When YMgPt2P2 (P63/mmc) is calculated with r²SCAN, the Y-site Vzz is 1.53 ×10²¹ V/m², the asymmetry parameter of the electric field gradient at Y is 0.00, the Mg-site Vzz is 0.51 ×10²¹ V/m², the asymmetry parameter of the electric field gradient at Mg is 0.00, the magnitude of the Mg quadrupole coupling constant is 2.45 MHz and the highest pure quadrupole resonance frequency of magnesium is 0.734 MHz.
We ran r²SCAN on La2Ir2Si2C (C2/m) and found that its C-site Vzz is -3.08 ×10²¹ V/m².
We ran r2SCAN+rVV10 on CeOI (P4/nmm) and found that its O-site Vzz is -0.46 ×10²¹ V/m², its asymmetry parameter of the electric field gradient at O is 0.58, its magnitude of the O quadrupole coupling constant is 0.287 MHz, its highest pure quadrupole resonance frequency of oxygen is 0.081 MHz, its I-site Vzz is -4.15 ×10²¹ V/m² and its asymmetry parameter of the electric field gradient at I is 0.50.
We ran r2SCAN+rVV10 on CsZnScS3 (Cmcm) and found that its Cs-site Vzz is 8.75 ×10²¹ V/m², its asymmetry parameter of the electric field gradient at Cs is 0.41, its magnitude of the Cs quadrupole coupling constant is 0.725 MHz, its highest pure quadrupole resonance frequency of cesium is 0.153 MHz, its Zn-site Vzz is -3.60 ×10²¹ V/m² and its asymmetry parameter of the electric field gradient at Zn is 0.01.
When Cs2K2RuO4 (C2/m) is calculated with r²SCAN, the Cs-site Vzz is 15.0 ×10²¹ V/m², the asymmetry parameter of the electric field gradient at Cs is 0.51, the magnitude of the Cs quadrupole coupling constant is 1.24 MHz, the highest pure quadrupole resonance frequency of cesium is 0.259 MHz, the K-site Vzz is 4.02 ×10²¹ V/m² and the asymmetry parameter of the electric field gradient at K is 0.56.
We ran r²SCAN on AgInW2O8 (C2/c) and found that its W-site Vzz is 22.5 ×10²¹ V/m² and its asymmetry parameter of the electric field gradient at W is 0.38.
When Mg3Rh4Sn4 (Immm) is calculated with r²SCAN, the Sn-site Vzz is -19.1 ×10²¹ V/m² and the asymmetry parameter of the electric field gradient at Sn is 0.45.
We ran r2SCAN+rVV10 on Fr2HCl (R-3m) and found that its Fr-site Vzz is -0.44 ×10²¹ V/m², its asymmetry parameter of the electric field gradient at Fr is 0.00, its H-site Vzz is -0.013 ×10²¹ V/m², its asymmetry parameter of the electric field gradient at H is 0.00, its magnitude of the H quadrupole coupling constant is 0.0009 MHz and its highest pure quadrupole resonance frequency of hydrogen is 0.0007 MHz.
We ran r2SCAN+U on BaLaNiO4 (I4mm) and found that its Ba-site Vzz is 0.06 ×10²¹ V/m², its asymmetry parameter of the electric field gradient at Ba is 0.00, its magnitude of the Ba quadrupole coupling constant is 0.323 MHz, its highest pure quadrupole resonance frequency of barium is 0.162 MHz, its La-site Vzz is -8.99 ×10²¹ V/m² and its asymmetry parameter of the electric field gradient at La is 0.00.
When LaEuAu2 (P21/m) is calculated with r²SCAN, the La-site Vzz is 7.26 ×10²¹ V/m², the asymmetry parameter of the electric field gradient at La is 0.22, the magnitude of the La quadrupole coupling constant is 36.2 MHz, the highest pure quadrupole resonance frequency of lanthanum is 7.71 MHz, the Eu-site Vzz is 7.37 ×10²¹ V/m² and the asymmetry parameter of the electric field gradient at Eu is 0.74.
We ran r²SCAN on La5Ga4Al (P4/mmm) and found that its Al-site Vzz is -0.11 ×10²¹ V/m², its asymmetry parameter of the electric field gradient at Al is 0.00, its magnitude of the Al quadrupole coupling constant is 0.398 MHz and its highest pure quadrupole resonance frequency of aluminum is 0.119 MHz.
When Ba5NbN5 (Pbcm) is calculated with r²SCAN, the Nb-site Vzz is -5.81 ×10²¹ V/m², the asymmetry parameter of the electric field gradient at Nb is 0.74, the magnitude of the Nb quadrupole coupling constant is 44.9 MHz and the highest pure quadrupole resonance frequency of niobium is 7.15 MHz.
When Ti6CO3N2 (C2/m) is calculated with r²SCAN, the C-site Vzz is 0.27 ×10²¹ V/m², the asymmetry parameter of the electric field gradient at C is 0.17, the N-site Vzz is 0.52 ×10²¹ V/m², the asymmetry parameter of the electric field gradient at N is 0.09, the magnitude of the N quadrupole coupling constant is 0.259 MHz and the highest pure quadrupole resonance frequency of nitrogen is 0.200 MHz.
We ran r²SCAN on Ti2Nb4Mo3 (P-3m1) and found that its Ti-site Vzz is -0.31 ×10²¹ V/m², its asymmetry parameter of the electric field gradient at Ti is 0.00, its magnitude of the Ti quadrupole coupling constant is 1.84 MHz and its highest pure quadrupole resonance frequency of titanium is 0.395 MHz.
We ran r2SCAN+rVV10 on CaGa2Br8 (C2/m) and found that its Ca-site Vzz is -0.97 ×10²¹ V/m², its asymmetry parameter of the electric field gradient at Ca is 0.41, its magnitude of the Ca quadrupole coupling constant is 0.960 MHz, its highest pure quadrupole resonance frequency of calcium is 0.202 MHz, its Ga-site Vzz is -3.77 ×10²¹ V/m² and its asymmetry parameter of the electric field gradient at Ga is 0.31.
When SrUP2S8 (P42/mbc) is calculated with r2SCAN+rVV10, the Sr-site Vzz is 2.34 ×10²¹ V/m², the asymmetry parameter of the electric field gradient at Sr is 0.67, the magnitude of the Sr quadrupole coupling constant is 17.2 MHz, the highest pure quadrupole resonance frequency of strontium is 2.77 MHz, the P-site Vzz is -1.76 ×10²¹ V/m² and the asymmetry parameter of the electric field gradient at P is 0.21.